First-principles data

DFT-PBEsol gives Zr<sub>2</sub>PbBaO<sub>6</sub> (Pmm2) a unit-cell volume of 145.2 Å³ and a number of atoms in the cell of 10.